Calculated properties

* GaAl$_{2}$As$_{3}$ (Imm2), (010) surface, film 12.1 angstroms in thickness: HSE06@PBE theoretical band-gap energy 1.62 eV
* KRh$_{2}$P$_{2}$ (I4/mmm): DFT-r2SCAN resistivity ρ at 300 K 19.9 μΩ-cm
* Si$_{3}$O$_{4}$Br$_{2}$Cl$_{2}$ (I4$_{1}$): DFT-r2SCAN formation energy per atom -2.17 eV atom⁻¹
* Cu$_{2}$TiBr$_{6}$ (P$\bar{3}$): DFT-r2SCAN magnetic moment 0.00 μB/atom